{"compound": "Li3MgRe2Pd18", "space_group": "I4mm", "method": "SevenNet-0 (machine-learned potential)", "unit cell volume [Å³]": 724.2, "number of atoms in the cell": 48}
{"compound": "AgV2O6", "space_group": "P-1", "method": "DFT-HSE06", "unit cell volume (Z = 1) [Å³]": 126.1}
{"compound": "beta-potassium silyl", "space_group": "Pnma", "method": "DFT-r2SCAN", "unit cell volume (20 atoms) [Å³]": 319.8, "volume per atom [Å³]": 15.99}
{"compound": "Ga2Te5", "space_group": "Cmc21", "method": "r2SCAN+D3(BJ)", "unit cell volume (Z = 4) [Å³]": 907.7}
{"compound": "TaWCo6", "space_group": "P-6m2", "method": "SCAN", "unit cell volume [Å³]": 90.12, "number of formula units Z": 1, "volume per atom [Å³]": 11.27}
{"compound": "Pd4Se", "space_group": "Fdd2", "method": "DFT-r2SCAN", "unit cell volume (Z = 8) [Å³]": 639.2}
{"compound": "TaNbWMo", "space_group": "I4/mmm", "method": "DFT-HSE06", "unit cell volume [Å³]": 265.1, "number of formula units Z": 4, "volume per atom [Å³]": 16.57}
{"compound": "MgCdSi2As4", "space_group": "Aem2", "method": "PET-MAD-S 1.6 (machine-learned potential)", "unit cell volume [Å³]": 765.9, "number of formula units Z": 4, "volume per atom [Å³]": 23.93}
{"compound": "Cd2AgZn", "space_group": "P4mm", "method": "DFT (LDA)", "unit cell volume [Å³]": 66.59, "number of formula units Z": 1}
{"compound": "Sc2HfO2", "space_group": "Immm", "method": "DFT-HSE06", "unit cell volume [Å³]": 135.4, "number of formula units Z": 2, "volume per atom [Å³]": 13.54}
{"compound": "LiYSi", "space_group": "P63/mmc", "method": "DFT-r2SCAN", "unit cell volume (Z = 2) [Å³]": 118.6}
{"compound": "K2ZnV2O7", "space_group": "P-421m", "method": "r2SCAN+rVV10", "unit cell volume [Å³]": 388.1, "number of atoms in the cell": 24, "volume per atom [Å³]": 16.17}
{"compound": "CuGaSn", "space_group": "Fmmm", "method": "DFT-HSE06", "unit cell volume [Å³]": 441.9, "number of formula units Z": 8, "volume per atom [Å³]": 18.41}
{"compound": "Pd2GeSi", "space_group": "Pmn21", "method": "DFT-PBEsol", "unit cell volume [Å³]": 121.7, "number of formula units Z": 2}
{"compound": "Ge4CuSSe4", "space_group": "R3m", "method": "DFT-PBEsol", "unit cell volume (hexagonal axes, Z = 3) [Å³]": 628.8}
{"compound": "ordered LiSrP0.5Sb0.5", "space_group": "P-6m2", "method": "PET-OMat-S (machine-learned potential)", "unit cell volume [Å³]": 152.0, "number of atoms in the cell": 6}